Calculations on Sr₆Zn₅Al (#65) with r2SCAN meta-GGA (remark: metallic, and in good metals electrons carry most of the heat) yield a bulk over shear modulus of 1.47, a longitudinal sound speed of 3.63 km/s, a transverse sound speed of 2.16 km/s, a mean sound speed of 2.40 km/s, a Debye temperature of 230 K and a minimum lattice thermal conductivity of 0.46 W/(m K). With r2SCAN meta-GGA, we obtain for Y₅Au (#12) (remark: metallic, and in good metals electrons carry most of the heat) a bulk over shear modulus of 1.62, a longitudinal sound speed of 3.77 km/s, a transverse sound speed of 2.19 km/s, a mean sound speed of 2.43 km/s, a Debye temperature of 233 K and a minimum lattice thermal conductivity of 0.47 W/(m K). With r2SCAN+rVV10, we obtain for Sc₂Te₃ (scandium(III) telluride) (#148) a bulk over shear modulus of 1.49, a longitudinal sound speed of 3.90 km/s, a transverse sound speed of 2.32 km/s, a mean sound speed of 2.57 km/s, a Debye temperature of 246 K and a minimum lattice thermal conductivity of 0.49 W/(m K). Calculations on La6GeSb2 (Amm2) with r2SCAN+rVV10 (remark: metallic, and in good metals electrons carry most of the heat) yield a bulk over shear modulus of 1.90, a longitudinal sound speed of 3.60 km/s, a transverse sound speed of 2.00 km/s, a mean sound speed of 2.23 km/s, a Debye temperature of 209 K and a minimum lattice thermal conductivity of 0.42 W/(m K). Calculations on MgPd2Sn2 (Pmmn) with r2SCAN meta-GGA (remark: metallic, and in good metals electrons carry most of the heat) yield a bulk over shear modulus of 2.68, a longitudinal sound speed of 4.30 km/s, a transverse sound speed of 2.15 km/s, a mean sound speed of 2.41 km/s, a Debye temperature of 265 K and a minimum lattice thermal conductivity of 0.66 W/(m K). Calculations on SrLaPSe (R3m) with r2SCAN+rVV10 yield a bulk over shear modulus of 1.57, a longitudinal sound speed of 4.76 km/s, a transverse sound speed of 2.80 km/s, a mean sound speed of 3.10 km/s, a Debye temperature of 300 K and a minimum lattice thermal conductivity of 0.61 W/(m K). With r2SCAN meta-GGA, we obtain for Mg₄ZnGa₂ (#166) (remark: metallic, and in good metals electrons carry most of the heat) a bulk over shear modulus of 3.13, a longitudinal sound speed of 4.42 km/s, a transverse sound speed of 2.09 km/s, a mean sound speed of 2.35 km/s, a Debye temperature of 259 K and a minimum lattice thermal conductivity of 0.65 W/(m K). Calculations on ErCo(CN)₆·4H₂O (#63) with r2SCAN+rVV10 yield a bulk over shear modulus of 2.79, a longitudinal sound speed of 5.14 km/s, a transverse sound speed of 2.53 km/s, a mean sound speed of 2.84 km/s, a Debye temperature of 375 K and a minimum lattice thermal conductivity of 1.1 W/(m K). With r2SCAN meta-GGA, we obtain for SrIrSi₂ (#63) (remark: metallic, and in good metals electrons carry most of the heat) a bulk over shear modulus of 2.46, a longitudinal sound speed of 4.80 km/s, a transverse sound speed of 2.47 km/s, a mean sound speed of 2.76 km/s, a Debye temperature of 305 K and a minimum lattice thermal conductivity of 0.74 W/(m K). With r2SCAN meta-GGA, we obtain for EuPdPb2 (Cmcm) (remark: metallic, and in good metals electrons carry most of the heat) a bulk over shear modulus of 2.88, a longitudinal sound speed of 2.78 km/s, a transverse sound speed of 1.36 km/s, a mean sound speed of 1.52 km/s, a Debye temperature of 153 K and a minimum lattice thermal conductivity of 0.35 W/(m K). Calculations on BaNbO(IO₃)₅ (#9) with r2SCAN meta-GGA yield a bulk over shear modulus of 1.84, a longitudinal sound speed of 3.30 km/s, a transverse sound speed of 1.85 km/s, a mean sound speed of 2.06 km/s, a Debye temperature of 245 K and a minimum lattice thermal conductivity of 0.62 W/(m K). Calculations on SrAl₂Te₄ (#97) with r2SCAN+rVV10 yield a bulk over shear modulus of 1.62, a longitudinal sound speed of 3.37 km/s, a transverse sound speed of 1.96 km/s, a mean sound speed of 2.18 km/s, a Debye temperature of 202 K and a minimum lattice thermal conductivity of 0.39 W/(m K).